Formula & Symmetry & System & Theory & Phonon-limited resistivity at 77 K from the Ziman formula (r2SCAN, including any spin-orbit correction) [μΩ·cm] \\
\hline
Pd12HfLa3 & Im-3m & spin-orbit: if heavy & the Boltzmann equation for a metal (r²SCAN, scaled by Ziman's formula, with PBEsol's spin-orbit correction) & 2.14 \\